Simulation summary

crystal; symmetry; method; result
Br6ThTl2; P21/c, No. 14; r2SCAN+rVV10; "energy above hull 19 meV/atom; cohesive energy 3.74 eV/atom; density 5.83 g/cm³; formation energy with spin-orbit coupling -1.487 eV/atom"
Al2Rb4S5; Pna21, No. 33; r2SCAN+rVV10; "energy above hull 0.0 meV/atom; cohesive energy 3.89 eV/atom; density 2.94 g/cm³"